Calculated properties

[r2SCAN+rVV10] niobium(IV) oxychloride (NbOCl2) (space group P2_1/c, no. 14): net magnetisation = 0.00 μB per formula unit
[DFT (r2SCAN)] Mn4K3F13 (space group I4/mmm, no. 139): net magnetisation = 0.00 μB per formula unit
[r2SCAN+rVV10] Cu2CsIBr2 (space group Cmcm, no. 63): net magnetisation = 0.00 μB per formula unit
[AM05] V2Ag3Au5 (space group Amm2): net magnetisation = 0.16 μB per formula unit
[optB88-vdW] Co2RuFeY4 (space group Pm, no. 6) (remark: another spin order may be lower): net magnetisation = 1.87 μB per formula unit
[r2SCAN+rVV10] Zn4CdTe4S (space group I-4, no. 82): net magnetisation = 0.00 μB per formula unit
[HSEsol] CsCrAs2Te7 (space group C2) (remark: another spin order may be lower): net magnetisation = 3.00 μB per formula unit
[hybrid DFT (HSE06)] Fe8P2Sb5As (space group Cm, no. 8) (remark: another spin order may be lower): net magnetisation = 15.38 μB per formula unit
[DFT (PBEsol)] InTh (space group P2_13, no. 198): net magnetisation = 0.00 μB per formula unit
[DFT (r2SCAN)] Co3Ta (space group I4/mmm, no. 139): net magnetisation = 2.97 μB per formula unit
[DFT (r2SCAN)] Ta3W5ReRu (space group P4mm): net magnetisation = 0.00 μB per formula unit
[MS2] MnMg2Se3 (space group Imm2, no. 44) (remark: other calculations of this phase find no net moment): net magnetisation = 5.00 μB per formula unit